cubic TiCoRuAl (F-43m, cubic), CB electrons by r2SCAN with spin–orbit coupling (remark: The undoped crystal's own electrons and holes change the coefficient by 10 μV/K or more up to 10¹⁹ per cm³ at 300 K, up to 10²⁰ at 600 K and up to 10²¹ at 900 K, and the second set's often at heavier doping and lower temperature too. Those values, of which some even have their sign reversed, hang on the gap, and on giving electrons and holes the same relaxation time. HSE06 gives these bands a gap of 0.80 eV) -> peak relaxation-time-normalized power factor at 300 K 43 ×10¹⁰ W/(m K² s), peak relaxation-time-normalized power factor at 600 K 80 ×10¹⁰ W/(m K² s), peak relaxation-time-normalized power factor at 900 K 100 ×10¹⁰ W/(m K² s)
hexagonal LiBaAs (P-6m2, hexagonal), hole transport by r2SCAN with spin–orbit coupling (remark: The undoped crystal's own electrons and holes change the coefficient by 10 μV/K or more up to 10¹⁸ per cm³ at 900 K, and the second set's often at heavier doping and lower temperature too. Those values hang on the gap, and on giving electrons and holes the same relaxation time. r2SCAN usually makes a gap too narrow. HSE06 gives these bands a gap of 1.20 eV) -> peak relaxation-time-normalized power factor at 300 K 6.5 ×10¹⁰ W/(m K² s), peak relaxation-time-normalized power factor at 600 K 20 ×10¹⁰ W/(m K² s), peak relaxation-time-normalized power factor at 900 K 39 ×10¹⁰ W/(m K² s)
monoclinic arsenious sulfide (As2S3) (C2/m, monoclinic), CB electrons by r2SCAN with spin–orbit coupling (remark: The undoped crystal's own electrons and holes change the coefficient by 10 μV/K or more up to 10¹⁸ per cm³ at 900 K, and the second set's often at heavier doping and lower temperature too. Those values hang on the gap, and on giving electrons and holes the same relaxation time. r2SCAN usually makes a gap too narrow) -> peak relaxation-time-normalized power factor at 300 K 19 ×10¹⁰ W/(m K² s), peak relaxation-time-normalized power factor at 600 K 39 ×10¹⁰ W/(m K² s), peak relaxation-time-normalized power factor at 900 K 53 ×10¹⁰ W/(m K² s)
Ba2Se3S (P1), holes by r2SCAN with spin–orbit coupling (remark: The undoped crystal's own electrons and holes change the coefficient by 10 μV/K or more up to 10¹⁹ per cm³ at 900 K, and the second set's often at heavier doping and lower temperature too. Those values, of which some even have their sign reversed, hang on the gap, and on giving electrons and holes the same relaxation time. r2SCAN usually makes a gap too narrow. HSE06 gives these bands a gap of 1.67 eV) -> peak relaxation-time-normalized power factor at 300 K 7.7 ×10¹⁰ W/(m K² s), peak relaxation-time-normalized power factor at 600 K 16 ×10¹⁰ W/(m K² s), peak relaxation-time-normalized power factor at 900 K 26 ×10¹⁰ W/(m K² s)